With DFT (LDA), we obtain for MgZnSn (space group P63mc) a volume of the unit cell (Z = 2) of 123.3 Å³ and a volume per atom of 20.55 Å³. With DFT-r2SCAN, we obtain for La4Y2O9 (space group C2/m) a volume of the unit cell (30 atoms) of 477.9 Å³. Calculations on Si3BP5 (space group P-4) with r2SCAN+rVV10 yield a volume of the unit cell of 1223 Å³ and a number of formula units Z of 8. With MACE-MPA-0 (machine-learned potential), we obtain for SrPtP (space group P-6m2) a volume of the unit cell of 66.17 Å³ and a number of atoms in the cell of 3. With DFT (LDA), we obtain for SiGe (space group P21) a volume of the unit cell of 225.9 Å³ and a number of atoms in the cell of 12. With DFT-r2SCAN, we obtain for Zr8AlIn (space group P4/m) a volume of the unit cell (10 atoms) of 222.4 Å³ and a volume per atom of 22.24 Å³. Calculations on B4N3Sb (space group Cm) with GFN1-xTB (tight binding) yield a volume of the unit cell of 165.6 Å³ and a number of formula units Z of 2. With r2SCAN+rVV10, we obtain for Gd3GaO6 (space group Cmc21) a volume of the unit cell (Z = 4) of 548.8 Å³ and a volume per atom of 13.72 Å³.